First-principles data

Formula	Symmetry	Case	Theory	Remark	Result
rhombohedral Be2ScSbO6	R-3, #148	-	HSE06	-	theoretical least direct gap 5.91 eV
triclinic TlBaFe2Br8	P1, #1	-	r2SCAN+U+rVV10	-	net moment 0.00 μB/atom
ScPd4Sn	C2/m	-	r2SCAN	-	field gradient Vzz (Sc) 1.23 ×10²¹ V/m²; field gradient's asymmetry (Sc) 0.52; quadrupole coupling size (Sc) 6.54 MHz; highest NQR line (Sc) 1.36 MHz; field gradient Vzz (Sn) -7.17 ×10²¹ V/m²; field gradient's asymmetry (Sn) 0.37
trigonal Fe2Co3Ge	P-3m1, #164	-	r2SCAN	-	highest mode slope 1.9 cm-1/GPa; highest mode Gruneisen parameter 1.30; least Gruneisen parameter of modes from 50 cm-1 1.2; bulk modulus 200 GPa
monoclinic SrC2	C2/m, #12	-	a search for surface states (r2SCAN)	-	theoretical reach of empty surface states into the gap 0.00 eV; theoretical reach of filled surface states into the gap 0.24 eV; theoretical part of the gap that surface states fill 0.24 eV
tetragonal HfNiPt	P4/nmm, #129	-	r2SCAN	-	field gradient's asymmetry (Hf) 0.00; field gradient Vzz (Ni) -1.08 ×10²¹ V/m²; field gradient's asymmetry (Ni) 0.00
cubic Mo3Ni	Pm-3n, #223	-	MACE-MPA-0 (machine-learned potential)	without LO-TO splitting	top optical phonon 207 cm-1
HfNb3S8	P2/m	-	vdW-DF-cx	-	density 5.12 g/cm³; energy above competing phases 39 meV/atom; states at Fermi level 0.36 per eV per atom
NdCuS2	P21/c	S vacancy, site 4e at 0.41 0.12 0.72	r2SCAN with HSE06 band edges	-	emission width at 300 K (hole capture at charge +1) 0.38 eV
rhombohedral TaV3Te8	R-3m, #166	-	r2SCAN+rVV10	-	quadrupole coupling size (V) 4.36 MHz; highest NQR line (V) 0.894 MHz
orthorhombic Ba2Pd5Sb4	Fmmm, #69	-	r2SCAN+rVV10	-	mean interband ε2 from 800 to 2500 nm 30
monoclinic VMoCr2C2	Pm, #6	-	r2SCAN	-	density of states within about 0.2 eV of the Fermi level 0.712 states/eV per atom; shear modulus (Hill average) 151.4 GPa; Young's modulus (Hill average) 385.8 GPa; Poisson's ratio (Hill average) 0.274; longitudinal speed of sound in a polycrystal 8.241 km/s; transverse speed of sound in a polycrystal 4.599 km/s
CH8N4O4Te	P-1	-	SevenNet-0+D3(BJ) (machine-learned potential)	-	volume 9.5 Å³/atom
CO2-I	-	-	HSE06+D3	doubtful	hole mass (harmonic mean over directions) 5.047 m_e
orthorhombic KAg2TaSe4	Ama2, #40	-	r2SCAN+SOC	-	valence spin splitting 5 meV; valence spin splitting coefficient α 0.15 eV Å; conduction spin splitting 17 meV
orthorhombic RbScCl3	Pnma, #62	-	HSEsol	-	theoretical least direct gap 1.47 eV; theoretical band gap with spin-orbit coupling 1.38 eV; density 2.97 g/cm³; energy above competing phases 66 meV/atom